| Compound | Space group | Case | Method | Remark | Result | experimental value |
|---|---|---|---|---|---|---|
| Ag2ZnSiTe4 | I-4 | - | r²SCAN and r²SCAN+rVV10 | - | refractive indices for light polarised (across c) 3.047; refractive indices for light polarised (along c) 3.039 | - |
| GaN(0001)/VRh interface | - | - | r²SCAN with HSE06 band edges | this method failed its lab check | electron barrier 0.94 eV; hole barrier 2.21 eV | - |
| Cs2MoO2S2 | P21/c | - | r²SCAN and r²SCAN+rVV10 | - | highest polar longitudinal frequency 909 cm-1 | - |
| Ba3GaTiN4 | C2 | - | r²SCAN | - | density 5.35 g/cm³; energy above competing phases 33 meV/atom; cohesive energy 4.69 eV/atom | - |
| C7H5CaNO5 | P21/c | - | r²SCAN+rVV10 | - | volume 11.0 Å³ per atom | - |
| YRh2In | Fm-3m | (110) surface plane | r²SCAN | - | work function 3.86 eV | - |
| C11H18O4 | P2_1 | - | r²SCAN+rVV10 | - | electron density of states mass 8.2 m_e; effective density of conduction states at 300 K 5.9e+20 per cm³; distance to the next conduction band 0.01 eV; hole mass 13 m_e; hole density of states mass 8.0 m_e; effective density of valence states at 300 K 5.7e+20 per cm³ | - |
| K3B3O4(OH)4·2H2O | Cmc21 | - | r²SCAN | - | mean Bader charge (K) 0.88 e; mean Bader charge (H) 0.61 e; mean Bader charge (B) 2.42 e; mean Bader charge (O) -1.48 e | - |
| K2Au2P2Se6 | C2/m | holes | r²SCAN with spin–orbit coupling | The undoped crystal's own electrons and holes change the coefficient by 10 μV/K or more up to 10¹⁸ per cm³ at 900 K, and the second set's often at heavier doping and lower temperature too. Those values hang on the gap, and on giving electrons and holes the same relaxation time. r2SCAN usually makes a gap too narrow. HSE06 gives these bands a gap of 1.74 eV | Seebeck coefficient at 600 K (doping 1e+18 per cm³) 660 μV/K; Seebeck coefficient at 600 K (doping 1e+19 per cm³) 462 μV/K; Seebeck coefficient at 600 K (doping 1e+20 per cm³) 266 μV/K; Seebeck coefficient at 600 K (doping 1e+21 per cm³) 84 μV/K | - |
| Nb2VRu9 | P4/mmm | - | r²SCAN | - | formation energy -0.13 eV per atom | - |
| uklonskovite (NaMg(SO4)F·2H2O) | - | - | r²SCAN | - | energy above hull 0.0 meV/atom; cohesive energy 4.18 eV/atom; density 2.44 g/cm³ | density = 2.42 g/cm³ (uklonskovite, measured specific gravity) |
| Cu3Co4ZrO12 | Immm | - | r²SCAN+U | - | mean Bader basin volume (Cu) 8.9 Å³; mean Bader basin volume (Co) 6.8 Å³; mean Bader basin volume (Zr) 10.0 Å³; mean Bader basin volume (O) 9.5 Å³ | - |